{"compound": "Zn2SiSe4", "space_group": "I-42m, #121", "system": "neutral zinc monovacancy", "method": "r²SCAN", "vacancy-induced change in total magnetic moment [Bohr magnetons]": 2}
{"compound": "Ti2Ge2N", "space_group": "P6_3/mmc, #194", "system": "neutral germanium monovacancy", "method": "GGA-PBEsol", "vacancy-induced change in total magnetic moment [Bohr magnetons]": 0.00}
{"compound": "Sc3InN2", "space_group": "P63/mmc", "system": "neutral In vacancy", "method": "r²SCAN", "vacancy-induced change in total magnetic moment [Bohr magnetons]": 0.00}
{"compound": "Hf6CuN4", "space_group": "R-3m, #166", "system": "neutral nitrogen monovacancy", "method": "r²SCAN", "vacancy-induced change in total magnetic moment [Bohr magnetons]": 0.00}
{"compound": "neodymium oxide", "space_group": "Ia-3, #206", "system": "neutral oxygen monovacancy", "method": "r²SCAN", "remark": "4f moments left out", "vacancy-induced change in total magnetic moment [Bohr magnetons]": 0.00}
{"compound": "Si33C31", "space_group": "P-43m, #215", "system": "neutral silicon monovacancy", "method": "r²SCAN", "vacancy-induced change in total magnetic moment [Bohr magnetons]": 1.62}
{"compound": "FeYBa2O5", "space_group": "P2_1/c, #14", "system": "neutral iron monovacancy", "method": "r2SCAN+U", "vacancy-induced change in total magnetic moment [Bohr magnetons]": 4}
{"compound": "manganese phosphorus trisulfide", "space_group": "C2/m, #12", "system": "neutral manganese monovacancy", "method": "r2SCAN+rVV10", "vacancy-induced change in total magnetic moment [Bohr magnetons]": 3.05}
{"compound": "WCu3KS4", "space_group": "P2_1, #4", "system": "neutral copper monovacancy", "method": "r²SCAN", "vacancy-induced change in total magnetic moment [Bohr magnetons]": 0.60}
{"compound": "Ti9C2O4", "space_group": "P-3c1, #165", "system": "neutral oxygen monovacancy", "method": "r²SCAN", "vacancy-induced change in total magnetic moment [Bohr magnetons]": 0.00}
{"compound": "ScZr4N4", "space_group": "I4/m", "system": "neutral N vacancy", "method": "r²SCAN", "vacancy-induced change in total magnetic moment [Bohr magnetons]": 0.00}
{"compound": "AlLiSi2N4", "space_group": "Pc, #7", "system": "neutral nitrogen monovacancy", "method": "r²SCAN", "vacancy-induced change in total magnetic moment [Bohr magnetons]": 1}
{"compound": "gahnite (zinc aluminate)", "system": "neutral oxygen monovacancy", "method": "r2SCAN+U", "vacancy-induced change in total magnetic moment [Bohr magnetons]": 0.00}
{"compound": "Zr2NaN3", "space_group": "I4/mmm, #139", "system": "neutral nitrogen monovacancy", "method": "r²SCAN", "vacancy-induced change in total magnetic moment [Bohr magnetons]": 0.00}
{"compound": "Sn4Ra4O11", "space_group": "Amm2, #38", "system": "neutral oxygen monovacancy", "method": "r²SCAN", "vacancy-induced change in total magnetic moment [Bohr magnetons]": 0.00}
{"compound": "Ti3AlZn3YO12", "space_group": "R-3, #148", "system": "neutral oxygen monovacancy", "method": "r²SCAN", "vacancy-induced change in total magnetic moment [Bohr magnetons]": 0.00}
{"compound": "WCu3O6", "space_group": "Pa-3, #205", "system": "neutral oxygen monovacancy", "method": "r²SCAN", "vacancy-induced change in total magnetic moment [Bohr magnetons]": 2}
{"compound": "Hf3Zr5N8", "space_group": "R-3m", "system": "neutral N vacancy", "method": "r²SCAN", "vacancy-induced change in total magnetic moment [Bohr magnetons]": 0.00}